First-principles data

| Crystal | Space group | Method | Result |
|---|---|---|---|
| Sr6Ag2N | P21/c | r²SCAN | formation energy per atom -0.3 eV per atom |
| Cs2Pd3Se4 | Fmmm | r²SCAN+rVV10 | number of electrons in occupied 5p states per Cs atom 6.0; occupied Cs 5p band centre relative to the VBM -8.62 eV; number of electrons in occupied 4d states per Pd atom 9.0; occupied Pd 4d band centre relative to the VBM -2.45 eV; number of electrons in occupied 4p states per Se atom 4.6; occupied Se 4p band centre relative to the VBM -2.74 eV |